Computed values

When phi-In2Ag (space group I4/mcm) (at p = 2 GPa) is calculated with r²SCAN, the (V − V_0)/V_0 is -2.959 %.
We ran r²SCAN on GaAsS4 (space group I-4) (at p = 4.5 GPa) and found that its (V − V_0)/V_0 is -13.85 %.
We ran r²SCAN on B3N2As (space group P3m1) (at p = 4 GPa) and found that its (V − V_0)/V_0 is -1.636 %.
When ordered SnS0.25Se0.25Te0.5 (space group R-3m) (at p = 6 GPa) is calculated with r²SCAN, the (V − V_0)/V_0 is -9.479 %.